Computed values

Formula; Symmetry; Case; Theory; Remark; Highest optical phonon frequency at Γ [cm-1]; measured
LiAlF4 (lithium aluminum tetrafluoride); #36; -; r2SCAN; without LO-TO splitting; 708; -
Ba2CaF6; #139; -; r2SCAN; without LO-TO splitting; 370; -
L12 ZrAl3; Pm-3m; -; PBE; without LO-TO splitting; 319; -
Mo5NbPt2; #115; -; PET-OMat-S (machine-learned potential); without LO-TO splitting; 297; -
Janus SSeSn; #156; (0001) in-plane biaxial strain of +3%, no out-of-plane cell relaxation; LDA; without LO-TO splitting; 286; -
beta-LiPb; #221; -; PBEsol; without LO-TO splitting; 256; -
AsCa3Cl3; #221; -; PBEsol; without LO-TO splitting; 243; -
elemental silicon-I; -; under 4 GPa pressure; PET-OMAD-S (machine-learned potential); without LO-TO splitting; 528; Si (diamond, Fd-3m) at ambient pressure: highest zone-centre phonon = 520.2 cm⁻¹ (single crystal, 298 K, Raman scattering)
L10 titanium monoaluminide; -; under 8 GPa pressure; EAM (force field); without LO-TO splitting; 463; -
AgCaFTe; #129; -; LDA; without LO-TO splitting; 282; -
LiAuTe; Cmcm; -; HSE06; without LO-TO splitting; 313; -
Mo2PtW; #123; -; r2SCAN; without LO-TO splitting; 233; -
Cs2PdP2; Cmcm; -; r²SCAN+rVV10; without LO-TO splitting; 504; -
TlHCO2 (thallous formate); #15; -; r2SCAN; without LO-TO splitting; 2858; -
FeSi-type ruthenium monosilicide; #198; -; PBE; without LO-TO splitting; 433; -
NbP2Ta; #44; (010)-plane biaxial strain: -3%; PET-MAD-S 1.6 (machine-learned potential); without LO-TO splitting; 389; -